DFT results

compound	symmetry	case	functional	remark	result
ordered Mg0.5Cd0.5O	No. 8	substitutional iron on the magnesium site, Wyckoff site 2a, x = 0.26, y = 0, z = 0.76	r2SCAN with HSE06 band edges	further charges may be stable; Its formation energy is below zero at every Fermi level, so either the crystal takes up this defect in bulk, or a competing phase that would limit it isn't listed	double donor level (2+/+) below E_c 2.38 eV
sulvanite-type copper vanadium selenide	-	selenium interstitial	HSE06	-	acceptor level (0/-) below E_c 1.02 eV
monoclinic strontium orthosilicate	-	substitutional nitrogen on the oxygen site, 4e site (0.29, 0.0, 0.57)	r2SCAN with HSE06 band edges	-	triple donor level (3+/2+) below E_c 5.88 eV; double donor level (2+/+) above E_v 1.10 eV; double donor level (2+/+) below E_c 5.24 eV; donor level (+/0) above E_v 1.93 eV; donor level (+/0) below E_c 4.41 eV
Ho2Si4CN6	No. 14	substitutional vanadium on the holmium site, 4e site (0.16, 0.09, 0.42)	DD-RSH-CAM	4f levels left out	donor level (+/0) below E_c 4.68 eV; acceptor level (0/-) above E_v 2.65 eV; acceptor level (0/-) below E_c 2.36 eV
MgSnSb2	No. 122	substitutional niobium on the tin site	DD-RSH-CAM	-	donor level (+/0) below E_c 0.98 eV
anti-CdCl2-type cesium monoxide	No. 166	copper interstitial	r2SCAN+rVV10 with HSE06 band edges	-	triple donor level (3+/2+) below E_c 2.26 eV; double donor level (2+/+) above E_v 1.12 eV; double donor level (2+/+) below E_c 1.15 eV; donor level (+/0) above E_v 2.21 eV; donor level (+/0) below E_c 0.05 eV
MgCd3O4	Pmmm	Gd on Cd's site, site 2t at 0.5 0.5 0.24	r2SCAN with HSE06 band edges	further charges may be stable; Its formation energy is below zero at every Fermi level, so either the crystal takes up this defect in bulk, or a competing phase that would limit it isn't listed; 4f levels left out	donor level (+/0) below E_c 0.00 eV
wurtzite ZnO	P63mc	B on Zn's site	HSE06	further charges may be stable	donor level (+/0) below E_c 0.03 eV